formula; space group; theory; E_hull [meV atom⁻¹]; cohesive energy Ec [eV atom⁻¹]; electronic density of states at the Fermi level N(EF) [per eV per atom]; γ_band [mJ/(mol K²)]; density [g/cm³]
Pd6CuZn2; P42/mnm; r2SCAN; 0.0; 3.85; 0.21; 4.50; 10.86